[MACE-MPA-0 (machine-learned potential)] Y2BiC2 (space group I4/mmm): unit cell volume = 206.9 Å³, number of atoms in the cell = 10
[AM05] Mg2Si2GeO8 (space group C2): cell volume V (Z = 2) = 248.3 Å³
[PET-OMAD-S (machine-learned potential)] Mg3N2 (space group P-3m1): cell volume (Z = 1) = 57.57 Å³
[r²SCAN] CuTiF6 (space group No. 225): unit cell volume = 459.3 Å³, number of formula units Z = 4
[HSE] CuGa3P2S2 (space group Pmc21): unit cell volume (Z = 2) = 315.5 Å³
[r²SCAN] La3Au3Al (space group No. 12): cell volume V = 730.0 Å³, number of formula units Z = 4
[r²SCAN] V10Si3O16 (space group No. 166): cell volume (hexagonal axes) = 872.6 Å³, number of formula units Z = 3, volume per atom = 10.03 Å³
[SevenNet-l3i5 (machine-learned potential)] Pb2Sn2MgTe5 (space group No. 160): conventional cell volume (hexagonal axes) = 984.3 Å³, number of atoms in the cell = 30, volume per atom = 32.81 Å³
[HSE] CrMo2Ir6Zn3 (space group Cmmm): volume of the unit cell = 332.5 Å³, number of atoms in the cell = 24
[MACE-MPA-0 (machine-learned potential)] Ni3FeSi4 (space group No. 146): unit cell volume (hexagonal axes) = 262.5 Å³, number of atoms in the cell = 24
[GGA-PBE] rock-salt YP (space group No. 225): unit cell volume (Z = 4) = 182.1 Å³, volume per atom = 22.77 Å³
[rVV10] FeTaCSe2 (space group P3m1): unit-cell volume (Z = 1) = 81.00 Å³
[SevenNet-l3i5 (machine-learned potential)] AuScF4 (space group No. 166): cell volume (hexagonal axes) = 249.4 Å³, number of formula units Z = 3
[r²SCAN+SOC] Zr2Ti3MoC6 (space group No. 123): unit cell volume (12 atoms) = 134.4 Å³
[PET-OMAD-S (machine-learned potential)] Sc2AlGaO6 (space group No. 146): volume of the conventional unit cell (hexagonal axes) = 305.6 Å³, number of atoms in the cell = 30
[PET-OMat-S (machine-learned potential)] Cd2SSe (space group P3m1): volume of the conventional unit cell = 335.9 Å³, number of formula units Z = 3
[r²SCAN+rVV10] AsTe2 (space group No. 164): cell volume = 82.71 Å³, number of formula units Z = 1
[GFN1-xTB (tight binding)] Ga4PAs3 (space group R3m): cell volume (hexagonal axes, 24 atoms) = 566.3 Å³, volume per atom = 23.60 Å³
[PET-OMat-S (machine-learned potential)] Ge5SiN8 (space group R-3m): cell volume V (hexagonal axes, 42 atoms) = 416.2 Å³, volume per atom = 9.909 Å³
[r²SCAN+rVV10] Sr3Ge2Si2Te (space group I-42m): unit cell volume = 916.2 Å³, number of formula units Z = 4
[MACE-MPA-0 (machine-learned potential)] fluorite-type AuIn2: unit-cell volume (12 atoms) = 300.2 Å³
[r²SCAN] BeB2N2 (space group No. 194): cell volume V = 60.90 Å³, number of formula units Z = 2
[r²SCAN] KInAs (space group No. 2): unit cell volume (Z = 2) = 187.0 Å³, volume per atom = 31.17 Å³
[HSE06+D3(BJ)] V2HfWS8 (space group No. 25): unit-cell volume = 210.7 Å³, number of atoms in the cell = 12